Calculated properties

Pt$_5$Cu (P4/mmm, no. 123) was studied in DFT-PBEsol, where its cell volume V equals 86.58 Å³ and its number of atoms in the cell equals 6.

Within DFT-PBEsol, Rb$_2$TeO$_2$F$_4$ (I4/m, no. 87) is found to have a cell volume V (18 atoms) of 349.1 Å³.

Cr$_2$SnSe$_5$ (P2$_1$/m, no. 11) was studied in r²SCAN+rVV10, where its cell volume V equals 714.9 Å³, its number of atoms in the cell equals 32 and its volume per atom equals 22.34 Å³.

Within rigid-ion Morse (force field), GeSiO$_4$ (Cmmm, no. 65) is found to have a cell volume V of 106.4 Å³ and a number of formula units Z of 2.

Within MEAM (force field), CoCu (R$\bar{3}$m, no. 166) is found to have a cell volume V (hexagonal axes, 12 atoms) of 137.7 Å³.

C40 NbSi$_2$ (P6$_4$22, no. 181) was studied in SevenNet-0 (machine-learned potential), where its cell volume V equals 133.1 Å³, its number of atoms in the cell equals 9 and its volume per atom equals 14.79 Å³.

Within DFT-HSE06, K$_2$PbUO$_6$ (Fm$\bar{3}$m, no. 225) is found to have a cell volume V (Z = 4) of 601.2 Å³ and a volume per atom of 15.03 Å³.

CaAlF5 (Cmcm) was studied in DFT-r2SCAN, where its cell volume V (Z = 4) equals 353.9 Å³ and its volume per atom equals 12.64 Å³.

Au$_2$TaSbO$_6$ (C2/m, no. 12) was studied in SCAN, where its cell volume V equals 1178 Å³ and its number of atoms in the cell equals 80.

LaAl3Te6 (C2/m) was studied in r²SCAN+rVV10, where its cell volume V equals 1408 Å³ and its number of atoms in the cell equals 40.

Within DFT-r2SCAN, CoAu (P4/mmm) is found to have a cell volume V (Z = 1) of 29.22 Å³.

Within DFT-r2SCAN, Li2GdScNb20O32 (P1) is found to have a cell volume V (56 atoms) of 728.0 Å³.